At the r2SCAN level, Cu2ZnSiSe2S2 in C2 (at 600 K) shows a median free path (heat carriers) of 78 nm, a median speed (heat carriers) of 2.8 km/s and a median lifetime (heat carriers) of 23 ps.
According to r2SCAN, hcp Re in P63/mmc (at 600 K) has a median free path (heat carriers) of 28 nm, a median speed (heat carriers) of 2.2 km/s and a median lifetime (heat carriers) of 13 ps.